Computed values

compound & space group & functional & result \\
\hline
BaEu$_3$Zn$_2$ & No. 99 & PET-OMat-S (machine-learned potential) & formation energy -0.18 eV per atom \\
CuPd$_3$Zn$_4$(104) surface & No. 123 & r2SCAN & adsorption energy of H by r2SCAN -0.26 eV \\